First-principles data

- orthorhombic K₂NaGaAs₂ in Ibam: r2SCAN+rVV10 NN Ga–As separation 2.55 Å, NN Na–As separation 2.93 Å, NN K–As separation 3.29 Å
- C4H12BrP in P63mc: r2SCAN+rVV10 NN C–H separation 1.09 Å, NN C–P separation 1.78 Å, NN H–Br separation 2.81 Å
- orthorhombic LaRe₂Si₂ in Imma: DFT (r2SCAN) shortest Si–Si bond length 2.40 Å, NN Re–Si separation 2.52 Å, NN La–Si separation 3.22 Å
- triclinic C₁₉H₁₆N₂O₄ in P1: r2SCAN+rVV10 NN H–O separation 1.00 Å, NN C–H separation 1.08 Å, NN C–O separation 1.25 Å, NN C–N separation 1.34 Å, shortest C–C bond length 1.35 Å